Computed values

r2SCAN+rVV10 predicts that the yttrium indium selenide YInSe₃ [R3m] has a bandgap pressure coefficient αP of 117 meV/GPa, a calculated V(dE_g/dV) of -4.07 eV, a calculated direct band gap deformation potential ∂Eg,dir/∂ln V of -4.07 eV and a K of 34.7 GPa.

r2SCAN+rVV10 gives C₁₄H₁₂O₄ [P1̄] a bandgap pressure coefficient αP of -40.8 meV/GPa, a calculated V(dE_g/dV) of 0.62 eV and a K of 15.1 GPa.

DFT (r2SCAN) predicts that the potassium iridium zinc hydride KIrZnH₆ [P312] has a bandgap pressure coefficient αP of -35.4 meV/GPa, a calculated V(dE_g/dV) of 1.31 eV, a calculated direct band gap deformation potential ∂Eg,dir/∂ln V of -0.24 eV and a K of 37.1 GPa.

r2SCAN+rVV10 predicts that α-Ce(SO₄)₂·4H₂O has a bandgap pressure coefficient αP of 62.8 meV/GPa, a calculated V(dE_g/dV) of -2.90 eV, a calculated direct band gap deformation potential ∂Eg,dir/∂ln V of -3.01 eV and a K of 46.2 GPa.